Computed values

According to optB86b-vdW, ThBi [P63/mmc] has a unit cell volume of 138.0 Å³, a number of formula units Z of 2 and a volume per atom of 34.50 Å³.

According to PBEsol, CoCu6 [R-3] has a unit cell volume (hexagonal axes) of 234.8 Å³ and a number of atoms in the cell of 21.

According to r²SCAN, IrNi₃Si₄ [Cc] has a unit cell volume (Z = 4) of 403.0 Å³ and a volume per atom of 12.59 Å³.

At the r2SCAN+U+rVV10 level, Rb₄CoBr₆ [Cc] shows a unit cell volume (44 atoms) of 1622 Å³ and a volume per atom of 36.87 Å³.

According to r2SCAN+rVV10, Zn5TeS6 [C2/c] has a unit cell volume (Z = 4) of 986.9 Å³.

At the LDA level, Cd₂HgS₂Se [P3m1] shows a unit cell volume (Z = 1) of 150.8 Å³ and a volume per atom of 25.13 Å³.

At the EAM (force field) level, Ta₃Mo [P4/mmm] shows a unit cell volume of 69.21 Å³ and a number of atoms in the cell of 4.

At the r²SCAN level, Zr₂Ru [I4/mmm] shows a unit cell volume of 114.4 Å³, a number of formula units Z of 2 and a volume per atom of 19.07 Å³.

According to PBE+U, Sm2NiRuO6 [P21/c] has a unit cell volume of 240.0 Å³ and a number of atoms in the cell of 20.

At the r2SCAN+D3(BJ) level, Mo2S3Se [C2/m] shows a unit cell volume of 445.2 Å³, a number of formula units Z of 4 and a volume per atom of 18.55 Å³.

According to r2SCAN+rVV10, PbCu2O2 [C2/c] has a unit cell volume (20 atoms) of 292.8 Å³ and a volume per atom of 14.64 Å³.

According to PBE, Zn₆SSe₅ [P3m1] has a unit cell volume (12 atoms) of 276.7 Å³.

At the SevenNet-0 (machine-learned potential) level, Li₆Hf₂S₇ [C2/c] shows a unit cell volume (Z = 4) of 1109 Å³.

According to PBEsol, ZnSc₂O₄ [Fd-3m] has a unit cell volume (56 atoms) of 657.0 Å³.

According to r2SCAN+rVV10, Y₄BiS₂ [Cmcm] has a unit cell volume of 699.4 Å³, a number of formula units Z of 4 and a volume per atom of 24.98 Å³.

At the GFN1-xTB (tight binding) level, ordered AlP₀.₅As₀.₅ [P2₁3] shows a unit cell volume (16 atoms) of 311.2 Å³ and a volume per atom of 19.45 Å³.

According to r²SCAN, Y2Ti3MoO12 [P21/c] has a unit cell volume (72 atoms) of 821.5 Å³.

At the r²SCAN level, YBS₃ [R-3c] shows a unit cell volume (hexagonal axes, Z = 6) of 661.5 Å³ and a volume per atom of 22.05 Å³.

At the PET-MAD-S 1.6 (machine-learned potential) level, MgZnSe2 [R3m] shows a unit cell volume (hexagonal axes) of 293.9 Å³ and a number of atoms in the cell of 12.

At the GFN1-xTB (tight binding) level, zincblende InP [F-43m] shows a unit cell volume (Z = 4) of 213.3 Å³ and a volume per atom of 26.66 Å³.

According to r2SCAN+rVV10, Ag3PS4 [I-42m] has a unit cell volume of 341.1 Å³, a number of formula units Z of 2 and a volume per atom of 21.32 Å³.

According to r2SCAN+SOC, RbAgAlF6 [C2] has a unit cell volume of 306.8 Å³ and a number of atoms in the cell of 18.

According to PBEsol, RuMoN2 [P-3m1] has a unit cell volume (Z = 1) of 38.71 Å³.

At the r²SCAN level, Zn₃Ga [I4/mmm] shows a unit cell volume (Z = 2) of 120.6 Å³.

According to r²SCAN, Ir₇CuGe₈ [Pm] has a unit cell volume (Z = 1) of 248.3 Å³ and a volume per atom of 15.52 Å³.

According to PET-OMAD-S (machine-learned potential), Sc₂Pb₂CP₂ [P-6m2] has a unit cell volume of 151.3 Å³ and a number of formula units Z of 1.

According to HSE06, ScGe [Cmcm] has a unit cell volume of 152.2 Å³, a number of atoms in the cell of 8 and a volume per atom of 19.02 Å³.

According to r²SCAN, hemimorphite (Zn₄Si₂O₇(OH)₂·H₂O) has a unit cell volume (40 atoms) of 459.6 Å³ and a volume per atom of 11.49 Å³.

According to LDA, In₃BN₂SbP [Cm] has a unit cell volume (Z = 2) of 290.0 Å³.

At the PET-OMat-S (machine-learned potential) level, V4IrAu [P4/mmm] shows a unit cell volume (6 atoms) of 86.34 Å³.

According to PBEsol, Hf₅Ir₃B [P6₃/mcm] has a unit cell volume of 303.3 Å³ and a number of atoms in the cell of 18.

According to r²SCAN, AcFePdH6 [P-6m2] has a unit cell volume (Z = 1) of 89.64 Å³.